DFT results

TcBe2 (Fd-3m) was studied in r²SCAN, where its ω_log (r2SCAN) equals 28.0 meV, its defect-free London length λ_L with the r2SCAN functional equals 40 nm, its clean-limit coherence length (r2SCAN) equals 294 nm, its superconducting gap variation over the Fermi surface (r2SCAN) equals 26 % and its twice the first moment of the Eliashberg function α²F(ω) in r2SCAN equals 600 meV².